{"formula": "BiNb₃O₉", "sg": "P2₁/m", "xc": "r²SCAN", "volume of the conventional unit cell [Å³]": 334.4, "number of atoms in the cell": 26, "volume per atom [Å³]": 12.86}
{"formula": "C₄Cl₃CoO₄Ge", "sg": "R3", "xc": "rVV10", "unit-cell volume (hexagonal axes) [Å³]": 742.3, "number of formula units Z": 3}